Formula	Space group	Functional	Imaginary part of the interband dielectric function at 3 eV	Imaginary part of the interband dielectric function at 5 eV
La3CuAg2In3	P-62m	DFT-r2SCAN	11	5.7
NbVB	I4/mmm, #139	DFT-r2SCAN	19	12